Simulation summary

At the r2SCAN+rVV10 with HSE06 band edges level, the orthorhombic Si$_2$CN$_4$(100)/cubic RuSi(100) heterojunction shows a valence-band offset (Si$_2$CN$_4$ minus RuSi) of -2.27 eV and a conduction-band offset (Si$_2$CN$_4$ minus RuSi) of 2.80 eV. According to r2SCAN+rVV10 with HSE06 band edges, the orthorhombic Sc$_2$Se$_3$(001)/cubic GaAs(110) heterojunction has a valence-band offset (Sc$_2$Se$_3$ minus GaAs) of -0.722 eV and a conduction-band offset (Sc$_2$Se$_3$ minus GaAs) of -0.779 eV. At the r2SCAN+rVV10 with dielectric-dependent hybrid r2SCAN band edges level, the cubic AlAs(110)/tetragonal CuInSe$_2$(110) heterojunction shows a valence-band offset (AlAs minus CuInSe$_2$) of -0.40 eV. At the r2SCAN+rVV10 with HSE06 band edges level, the orthorhombic Ag$_2$GeO$_3$(011)/SnSe(100) (Pnma) heterojunction shows a valence-band offset (Ag$_2$GeO$_3$ minus SnSe) of -1.15 eV and a conduction-band offset (Ag$_2$GeO$_3$ minus SnSe) of -0.89 eV. According to r2SCAN+rVV10 with HSE06 band edges, the α-Li$_2$O(111)/orthorhombic LaInO$_3$(110) heterojunction has a valence-band offset (Li$_2$O minus LaInO$_3$) of 0.06 eV and a conduction-band offset (Li$_2$O minus LaInO$_3$) of 2.38 eV. According to r2SCAN+rVV10 with HSE06 band edges, the tetragonal MgF$_2$(101)/tetragonal BaMoO$_4$(101) heterojunction has a valence-band offset (MgF$_2$ minus BaMoO$_4$) of -1.59 eV and a conduction-band offset (MgF$_2$ minus BaMoO$_4$) of 2.52 eV. According to r2SCAN+rVV10 with HSE06 band edges, the tetragonal Cu$_2$HgSiTe$_4$(001)/P-AuBr(001) heterojunction has a valence-band offset (Cu$_2$HgSiTe$_4$ minus AuBr) of 1.42 eV and a conduction-band offset (Cu$_2$HgSiTe$_4$ minus AuBr) of -0.388 eV. At the r2SCAN+rVV10 with HSE06 band edges level, the tetragonal AgGaSe$_2$(101)/cubic ZnSe(110) heterojunction shows a valence-band offset (AgGaSe$_2$ minus ZnSe) of 0.0756 eV and a conduction-band offset (AgGaSe$_2$ minus ZnSe) of -0.877 eV. At the r2SCAN+rVV10 with dielectric-dependent hybrid r2SCAN band edges level, the cubic CdS(111)A/cubic GaAs(111)B heterojunction, lattice match 3 (remark: not checked against measurements) shows a valence-band offset (CdS minus GaAs) of -2.03 eV and a conduction-band offset (CdS minus GaAs) of -0.78 eV. At the r2SCAN+rVV10 with HSE06 band edges level, the rhombohedral CaCO$_3$(10$\bar{1}$4)/orthorhombic SnWO$_4$(010) heterojunction, lattice match 3 shows a valence-band offset (CaCO$_3$ minus SnWO$_4$) of -2.26 eV and a conduction-band offset (CaCO$_3$ minus SnWO$_4$) of 3.09 eV. When the interface of TiO2 with Sb2Se3 is measured, the conduction band offset is 0.74 eV (Sb2Se3's edge is the higher, film, from valence band offset and separately derived band gaps, HAXPES Kraut method). At the r2SCAN+rVV10 level, the orthorhombic Sb$_2$Se$_3$(100)/TiO$_2$(112) (I4$_1$/amd) heterojunction (remark: this method missed its lab check) shows a valence-band offset (Sb$_2$Se$_3$ minus TiO$_2$) of 2.31 eV and a conduction-band offset (Sb$_2$Se$_3$ minus TiO$_2$) of 0.88 eV. According to r2SCAN+rVV10 with HSE06 band edges, the cubic AlSb(110)/cubic ScPtSb(110) heterojunction, lattice match 2 has a valence-band offset (AlSb minus ScPtSb) of -0.966 eV and a conduction-band offset (AlSb minus ScPtSb) of -0.189 eV. According to r2SCAN+rVV10 with HSE06 band edges, the cubic NaBr(100)/cubic BaSe(100) heterojunction has a valence-band offset (NaBr minus BaSe) of -2.22 eV and a conduction-band offset (NaBr minus BaSe) of 0.454 eV. At the r2SCAN+rVV10 with HSE06 band edges level, Fm-3m Cs2TeBr6(111) on P63/mmc MoTe2(0001) shows a valence-band offset (Cs$_2$TeBr$_6$ minus MoTe$_2$) of -1.17 eV and a conduction-band offset (Cs$_2$TeBr$_6$ minus MoTe$_2$) of 0.06 eV. At the r2SCAN+rVV10 with HSE06 band edges level, the ReO3-type ScF$_3$(110)/polar orthorhombic ZrO$_2$(110) heterojunction shows a valence-band offset (ScF$_3$ minus ZrO$_2$) of -2.66 eV and a conduction-band offset (ScF$_3$ minus ZrO$_2$) of 0.630 eV. At the r2SCAN+rVV10 with HSE06 band edges level, the orthorhombic YAlO$_3$(001)/pyrochlore-type La$_2$Zr$_2$O$_7$(110) heterojunction shows a valence-band offset (YAlO$_3$ minus La$_2$Zr$_2$O$_7$) of -0.457 eV and a conduction-band offset (YAlO$_3$ minus La$_2$Zr$_2$O$_7$) of 1.35 eV. At the r2SCAN+rVV10 with HSE06 band edges level, the hexagonal AlN(10$\bar{1}$0)/rhombohedral Al$_2$O$_3$(01$\bar{1}$2) heterojunction shows a valence-band offset (AlN minus Al$_2$O$_3$) of 1.44 eV and a conduction-band offset (AlN minus Al$_2$O$_3$) of -1.11 eV. According to r2SCAN+rVV10 with HSE06 band edges, the hexagonal SrP(10$\bar{1}$0)/monoclinic ZrO$_2$(111) heterojunction has a valence-band offset (SrP minus ZrO$_2$) of 3.05 eV and a conduction-band offset (SrP minus ZrO$_2$) of -1.02 eV. At the r2SCAN+rVV10 with HSE06 band edges level, the cubic CsAu(110)/hexagonal MoSe$_2$(0001) heterojunction shows a valence-band offset (CsAu minus MoSe$_2$) of 1.10 eV and a conduction-band offset (CsAu minus MoSe$_2$) of 0.77 eV. At the r2SCAN+rVV10 with HSE06 band edges level, Pna21 BeSiN2(010) on P-1 CaGe2O5(100) shows a valence-band offset (BeSiN$_2$ minus CaGe$_2$O$_5$) of 1.68 eV and a conduction-band offset (BeSiN$_2$ minus CaGe$_2$O$_5$) of 3.51 eV. According to r2SCAN+rVV10 with HSE06 band edges, the cubic KMgF$_3$(100)/cubic Ba$_2$MgWO$_6$(100) heterojunction has a valence-band offset (KMgF$_3$ minus Ba$_2$MgWO$_6$) of -3.21 eV and a conduction-band offset (KMgF$_3$ minus Ba$_2$MgWO$_6$) of 2.30 eV. According to r2SCAN+rVV10 with HSE06 band edges, the tetragonal Pb$_2$ZrTiO$_6$(110) [perovskite (100)]/tetragonal AlGaAs$_2$(001) [zincblende (100)] heterojunction has a valence-band offset (Pb$_2$ZrTiO$_6$ minus AlGaAs$_2$) of -1.70 eV. According to r2SCAN+rVV10 with HSE06 band edges, Pnma Sb2Se3(101) on P21/c ZnAs2(100) has a valence-band offset (Sb$_2$Se$_3$ minus ZnAs$_2$) of -0.899 eV and a conduction-band offset (Sb$_2$Se$_3$ minus ZnAs$_2$) of -0.438 eV. At the r2SCAN+rVV10 with HSE06 band edges level, the cubic CdTe(110)/rhombohedral RbNdSe$_2$(10$\bar{1}$4) heterojunction (remark: 4f levels left out) shows a valence-band offset (CdTe minus RbNdSe$_2$) of 0.33 eV and a conduction-band offset (CdTe minus RbNdSe$_2$) of -0.88 eV. According to r2SCAN+rVV10, the cubic CdS(110)/tetragonal AlInAs$_2$(100) [zincblende (110)] heterojunction, lattice match 3 (remark: this method missed its lab check) has a valence-band offset (CdS minus AlInAs$_2$) of -1.07 eV and a conduction-band offset (CdS minus AlInAs$_2$) of -0.69 eV. At the r2SCAN+rVV10 with HSE06 band edges level, the orthorhombic GeS(001)/orthorhombic MgSiN$_2$(010) heterojunction shows a valence-band offset (GeS minus MgSiN$_2$) of 1.66 eV and a conduction-band offset (GeS minus MgSiN$_2$) of -2.24 eV. At the r2SCAN+rVV10 with HSE06 band edges level, the tetragonal ZnGeAs$_2$(110)/tetragonal ZnSiAs$_2$(110) heterojunction (remark: not checked against measurements) shows a valence-band offset (ZnGeAs$_2$ minus ZnSiAs$_2$) of 0.26 eV and a conduction-band offset (ZnGeAs$_2$ minus ZnSiAs$_2$) of -0.41 eV. At the r2SCAN+rVV10 with HSE06 band edges level, F-43m InP(110) on Ia-3d Y3Al5O12(110) shows a valence-band offset (InP minus Y$_3$Al$_5$O$_{12}$) of 2.63 eV and a conduction-band offset (InP minus Y$_3$Al$_5$O$_{12}$) of -2.23 eV. According to r2SCAN+rVV10 with HSE06 band edges, the cubic Na$_2$S(111)/cubic Li$_2$Te(111) heterojunction has a valence-band offset (Na$_2$S minus Li$_2$Te) of -0.972 eV and a conduction-band offset (Na$_2$S minus Li$_2$Te) of -0.306 eV. According to r2SCAN+rVV10 with HSE06 band edges, Fd-3m MgAl2O4(100) on I-42d ZnGeAs2(100) has a valence-band offset (MgAl$_2$O$_4$ minus ZnGeAs$_2$) of -4.11 eV and a conduction-band offset (MgAl$_2$O$_4$ minus ZnGeAs$_2$) of 2.14 eV. At the HSE level, the tetragonal CdSnAs$_2$(100)/cubic AlSb(100) heterojunction, lattice match 2 (remark: not checked against measurements) shows a valence-band offset (CdSnAs$_2$ minus AlSb) of -0.10 eV and a conduction-band offset (CdSnAs$_2$ minus AlSb) of -1.46 eV. According to r2SCAN+rVV10 with HSE06 band edges, the cubic PbF$_2$(110)/tetragonal HgCdTe$_2$(100) [zincblende (110)] heterojunction has a valence-band offset (PbF$_2$ minus HgCdTe$_2$) of -2.72 eV and a conduction-band offset (PbF$_2$ minus HgCdTe$_2$) of 2.28 eV.